r²SCAN+D3(BJ)-ATM run on KAlSnO4 (I-4) finished: unit cell volume = 242.8 Å³, number of atoms in the cell = 14
DFT-PBEsol run on platinum (#225) finished: unit cell volume = 60.21 Å³, number of atoms in the cell = 4
DFT-r2SCAN run on Ti2CrSn4 (#2) finished: unit cell volume = 600.3 Å³, number of formula units Z = 4
DFT-PBE run on Ti5Se4 (#87) finished: unit cell volume = 329.9 Å³, number of formula units Z = 2
SevenNet-0 (machine-learned potential) run on MgZn3O4 (#156) finished: unit cell volume = 98.90 Å³, number of formula units Z = 1, volume per atom = 12.36 Å³
r²SCAN+rVV10 run on trigonal caesium antimony chloride (#164) finished: unit cell volume = 449.3 Å³, number of atoms in the cell = 14
r²SCAN+D4 run on elemental selenium (#221) finished: unit cell volume = 21.93 Å³, number of atoms in the cell = 1
DFT-r2SCAN run on NiSn7Ge16O48 (#5) finished: unit cell volume = 1879 Å³, number of formula units Z = 2, volume per atom = 13.05 Å³
BEEF-vdW run on Ni2AgIn4 (#166) finished: unit cell volume (hexagonal axes) = 448.7 Å³, number of formula units Z = 3
DFT-r2SCAN run on InGa(PO4)2 (#12) finished: unit cell volume = 268.1 Å³, number of atoms in the cell = 24
DFT-HSE06 run on Y2Zr3Zn2 (#160) finished: unit cell volume (hexagonal axes) = 483.9 Å³, number of formula units Z = 3
DFT-PBEsol run on dicobalt boride (#140) finished: unit cell volume = 100.3 Å³, number of formula units Z = 4, volume per atom = 8.357 Å³
r²SCAN+U+rVV10 run on RbAgCoCl6 (#5) finished: unit cell volume (Z = 2) = 509.4 Å³
DFT-PBEsol run on magnesium metastannate (#63) finished: unit cell volume (20 atoms) = 217.3 Å³
DFT-PBEsol run on Li3Lu2ScS6 (#162) finished: unit cell volume = 221.3 Å³, number of atoms in the cell = 12
DFT-r2SCAN run on Be2O(CN2) (P-4m2) finished: unit cell volume (Z = 1) = 50.10 Å³, volume per atom = 8.350 Å³